Calculated properties

CaMg2 [P63/mmc] / r2SCAN0 / volume of the conventional unit cell 342.4 Å³ / number of atoms in the cell 12
Ca122 [Fmmm] / MACE-MPA-0 (machine-learned potential) / volume of the conventional unit cell (Z = 4) 320.7 Å³ / volume per atom 16.03 Å³
Sr2InBiAs [P2_1/m] / r2SCAN+rVV10 / volume of the conventional unit cell 313.4 Å³ / number of atoms in the cell 10
Li3Mg [Fm-3m] / PBE+D3 / volume of the conventional unit cell (Z = 4) 317.3 Å³ / volume per atom 19.83 Å³
WCd7As16 [I222] / r2SCAN+rVV10 / volume of the conventional unit cell 1163 Å³ / number of atoms in the cell 48 / volume per atom 24.22 Å³
NiAs-type magnesium telluride / MS2 / volume of the conventional unit cell (Z = 2) 103.8 Å³ / volume per atom 25.94 Å³
LaCo3Rh2 [Cmmm] / DFT-PBEsol / volume of the conventional unit cell (12 atoms) 181.8 Å³
ordered Sr0.5Ca0.5CuO2 [I4/mmm] / DFT-PBEsol / volume of the conventional unit cell (16 atoms) 197.2 Å³
Pu2SbP [P4/mmm] / DFT-PBEsol / volume of the conventional unit cell 102.6 Å³ / number of formula units Z 1
NaAlSi [P4/nmm] / DFT-PBEsol / volume of the conventional unit cell 123.1 Å³ / number of atoms in the cell 6
3C-silicon carbide [F-43m] / rSCAN / volume of the conventional unit cell (Z = 4) 82.24 Å³
KLi2P [Fm-3m] / DFT-PBEsol / volume of the conventional unit cell (Z = 4) 286.3 Å³
ScMg4Pd15 [P4/mmm] / DFT-r2SCAN / volume of the conventional unit cell 306.2 Å³ / number of formula units Z 1
Ta4Ge3C [P-43m] / DFT-PBEsol / volume of the conventional unit cell (Z = 1) 168.4 Å³
Mg3Al14O24 [P-3m1] / DFT-r2SCAN / volume of the conventional unit cell 384.2 Å³ / number of atoms in the cell 41
Ga2SnO4 [Ama2] / DFT-HSE06 / volume of the conventional unit cell (28 atoms) 423.6 Å³